DFT results

Calculations on Cs6HTe2F (Fm-3m) with r²SCAN+rVV10 yield a density of 4.56 g/cm³, an energy above competing phases of 1 meV/atom and a cohesive energy of 2.72 eV/atom.

Calculations on C3 Hf2 Nb3 Te4 (P3m1) with PBE yield a magnetic moment of 0.00 μB per atom.